First-principles data

DFT-r2SCAN predicts that CuHgF4 (copper mercury fluoride) (space group No. 140) has a formation energy of -1.73 eV/atom. DFT-r2SCAN predicts that Ti3CO (space group No. 15) has a formation energy of -1.57 eV/atom.